TiCoRhGe (F-43m) was studied in r²SCAN, where its shear modulus of elasticity equals 71.0 GPa, its tensile modulus equals 190 GPa, its Poisson ratio equals 0.34, its ρ equals 8.72 g/cc, its modulus of hydrostatic compression equals 200 GPa and its elastic anisotropy (universal index) equals 1.5.